We ran r²SCAN+D3(BJ) on dolomite-type SrMgC2O6 and found that its unit cell volume (hexagonal axes) is 340.0 Å³ and its number of atoms in the cell is 30.
We ran r²SCAN+rVV10 on hexagonal ZrNiGe [P6_3mc] and found that its cell volume V is 94.36 Å³ and its number of formula units Z is 2.
We ran OFR2 on monoclinic Ti4Co7Ni [P2/m] and found that its volume of the unit cell (Z = 1) is 141.0 Å³.
When cubic Sc4RhIn3 [Im-3m] is calculated with DFT (r2SCAN), the conventional cell volume (16 atoms) is 331.8 Å³.
We ran DFT (PBE) on monoclinic TiTaSe2Te2 [Pm] and found that its unit cell volume (6 atoms) is 163.8 Å³.
We ran DFT (r2SCAN) on tetragonal TiNb5Ir2 [P-4m2] and found that its unit-cell volume is 134.4 Å³ and its number of formula units Z is 1.
When hexagonal Lu3O8 [P-62m] is calculated with DFT (r2SCAN), the cell volume is 155.4 Å³ and the number of atoms in the cell is 11.
When monoclinic YCu2Te3 [C2/m] is calculated with r²SCAN+rVV10, the unit cell volume (Z = 4) is 643.4 Å³ and the volume per atom is 26.81 Å³.
When orthorhombic GeSiCSn [I2_12_12_1] is calculated with PET-MAD-S 1.6 (machine-learned potential), the unit cell volume is 286.4 Å³ and the number of atoms in the cell is 16.
We ran DFT (r2SCAN) on tetragonal La5Cu4Zn [P4/mmm] and found that its cell volume is 246.9 Å³ and its number of atoms in the cell is 10.
We ran PBEsol+U on monoclinic MgCdZnS3 [Cm] and found that its unit cell volume is 265.7 Å³ and its number of formula units Z is 2.
When rhombohedral InGa3Al4P8 [R3m] is calculated with MACE-MPA-0+D3(BJ) (machine-learned potential), the unit cell volume (hexagonal axes) is 1002 Å³ and the number of formula units Z is 3.
When trigonal WReS4 [P-3m1] is calculated with rev-vdW-DF2, the volume of the conventional unit cell (Z = 2) is 214.4 Å³.
We ran DFT (r2SCAN) on orthorhombic ZnInAsSe [Pca2_1] and found that its unit cell volume (16 atoms) is 409.3 Å³.
When Rb2Ag4S3 [C2/m] is calculated with DFT (r2SCAN), the cell volume V is 874.8 Å³ and the number of formula units Z is 4.
We ran HISS on hexagonal ScRhGe [P-62m] and found that its cell volume is 145.5 Å³, its number of atoms in the cell is 9 and its volume per atom is 16.17 Å³.
When rubidium-intercalated graphite (RbC8) is calculated with DFT (PBEsol), the conventional cell volume (72 atoms) is 946.8 Å³.
We ran DFT (r2SCAN) on orthorhombic Au2InSn3 [Ibam] and found that its unit cell volume is 622.3 Å³, its number of atoms in the cell is 24 and its volume per atom is 25.93 Å³.
We ran SevenNet-0 (machine-learned potential) on ZnAgCl3 [P-31m] and found that its unit cell volume (10 atoms) is 244.9 Å³.
We ran DFT (r2SCAN) on tetragonal Ti12Zn3Ga [P4/mmm] and found that its cell volume is 258.4 Å³ and its number of atoms in the cell is 16.
We ran DFT (r2SCAN) on Mg2SnGeN4 [Pmn21] and found that its cell volume is 203.8 Å³, its number of formula units Z is 2 and its volume per atom is 12.74 Å³.
When tetragonal LaAs2O4I [P4/mmm] is calculated with DFT (PBEsol), the cell volume V is 128.5 Å³ and the number of atoms in the cell is 8.
We ran PET-MAD-S 1.6+D3(BJ) (machine-learned potential) on monoclinic ordered Hf0.75Zr0.25S2 [Pm] and found that its volume of the conventional unit cell (12 atoms) is 271.7 Å³.
We ran DFT (PBEsol) on tetragonal AuAl8 [I4/mmm] and found that its volume of the unit cell is 290.0 Å³, its number of atoms in the cell is 18 and its volume per atom is 16.11 Å³.
When rhombohedral TiNiO3 [R3c] is calculated with PET-OMat-S (machine-learned potential) (remark: not the ground state), the unit cell volume (hexagonal axes) is 311.5 Å³, the number of atoms in the cell is 30 and the volume per atom is 10.38 Å³.
We ran DFT (r2SCAN) on Pd6Te [R-3m] and found that its unit-cell volume (hexagonal axes) is 333.9 Å³ and its number of atoms in the cell is 21.
When NaCl-type tin monoselenide is calculated with PET-OMAD-S (machine-learned potential), the volume of the unit cell (Z = 4) is 210.3 Å³.
When LiB [P63/mmc] is calculated with r²SCAN+rVV10, the volume of the conventional unit cell is 43.00 Å³, the number of formula units Z is 2 and the volume per atom is 10.75 Å³.
When orthorhombic CaLaGaSi [Amm2] is calculated with optB86b-vdW, the volume of the conventional unit cell (Z = 2) is 203.6 Å³.
We ran SG4 on tetragonal AgAlSiS4 [I-4] and found that its unit-cell volume (14 atoms) is 286.3 Å³.
We ran PET-MAD-S 1.6 (machine-learned potential) on CaIn2Ge2 [C2/m] and found that its cell volume is 252.8 Å³ and its number of atoms in the cell is 10.
When hexagonal ThIrP [P-6m2] is calculated with DFT (PBEsol), the conventional cell volume (Z = 1) is 58.11 Å³.